Calculated properties

Q: What does HSE06 give for La<sub>6</sub>CO<sub>2</sub>N<sub>2</sub> (C2/m, No. 12)?
A: The calculated band-gap energy is 0.0 eV.

Task: estimate the r2SCAN result for CdMgS<sub>2</sub> (P-4m2, No. 115) (-3.6% biaxial strain in (001), no Poisson relaxation).
Answer: calculated band-gap energy 2.9 eV

Task: estimate the r2SCAN result for K2Cu4Fe2S5 (Cmmm).
Answer: calculated band-gap energy 0.0 eV

Task: estimate the HSE12+SOC result for a (001)-cut slab of Ag<sub>4</sub>Au (~10 Å slab cut parallel to {100} of the cubic parent structure, with Li occupying the outermost Ag sites).
Answer: calculated band-gap energy 0.0 eV

Task: estimate the r2SCAN result for AgNb<sub>2</sub> (Fmmm, No. 69).
Answer: calculated band-gap energy 0.0 eV

Task: estimate the HSE06 result for PtRu (Pm-3m, No. 221).
Answer: calculated band-gap energy 0.0 eV

Task: estimate the HSE06 result for CuTiHf (Cmmm, No. 65).
Answer: calculated band-gap energy 0.0 eV

Q: What does HSE06 give for a (100) slab of GaPd<sub>2</sub>CaGe (P4/nmm, No. 129) (film 6.2 angstroms in thickness)?
A: The calculated band-gap energy is 0.0 eV.

Q: What does r²SCAN+rVV10+SOC give for Sn<sub>3</sub>Si<sub>5</sub> (R3m, No. 160) (remark: doubtful: the gap is so narrow that the bands may be crossed or inverted)?
A: The calculated band-gap energy is 0.1 eV.

Q: What does G0W0 with spin-orbit coupling give for In<sub>2</sub>Se<sub>2</sub>S (Cc, No. 9)?
A: The calculated band-gap energy is 2.1 eV.

Task: estimate the r2SCAN result for Pt<sub>3</sub>Cs<sub>2</sub>Se<sub>4</sub> (Fmmm, No. 69).
Answer: calculated band-gap energy 1.5 eV

Q: What does r²SCAN+rVV10 give for Na<sub>2</sub>CaCeBr<sub>8</sub> (P2/m, #10)?
A: The calculated band-gap energy is 0.7 eV.

Task: estimate the HSE06 result for CuZr<sub>4</sub>C<sub>2</sub>N (R-3m, No. 166).
Answer: calculated band-gap energy 0.0 eV

Task: estimate the r2SCAN result for AlGaNi (F-43m, No. 216).
Answer: calculated band-gap energy 0.0 eV

Task: estimate the r²SCANh result for Cd<sub>5</sub>SSe<sub>4</sub> (R3m, No. 160).
Answer: calculated band-gap energy 1.6 eV

Task: estimate the GW (G0W0@r²SCAN) result for AlMg<sub>2</sub>AgS<sub>4</sub> (I-42m, No. 121).
Answer: calculated band-gap energy 4.1 eV